{"formula": "rhombohedral Sc₄Pt₂Al", "sg": "R-3m", "xc": "r²SCAN", "remark": "metallic, and in good metals electrons carry most of the heat", "bulk over shear modulus": 2.74, "longitudinal sound speed [km/s]": 4.74, "transverse sound speed [km/s]": 2.35, "mean sound speed [km/s]": 2.64, "Debye temperature [K]": 290, "minimum lattice thermal conductivity [W/(m K)]": 0.72}
{"formula": "BaAu3Si", "sg": "R3m", "xc": "r²SCAN", "interband ε2 (3 eV)": 12, "interband ε2 (5 eV)": 6.0}